GeMoO₄ (space group I4₁md) was studied in hybrid DFT (HSE06), where its electronic dielectric constant equals 6.92, its refractive index equals 2.63, its birefringence Δn equals 0.219, its optical reflectivity at photon energies below Eg equals 0.202 and its electronic polarisability equals 9.93 Å³ per formula unit. A dilute Ru solute in SrPtGe (space group P213) was studied in DFT (r2SCAN) (remark: it replaces Pt), where its solution energy E_sol at solute saturation equals 0.71 eV and its misfit volume ΔV equals 0.5 Å³ per solute atom. YSiB2O5N (space group P-1) was studied in DFT (r2SCAN), where its calculated Eg^dir equals 6.08 eV. Within HSE06+D3, ErH₂(BH₄) (space group P1̄) (remark: 4f levels left out) is found to have a calculated Eg^dir of 2.38 eV.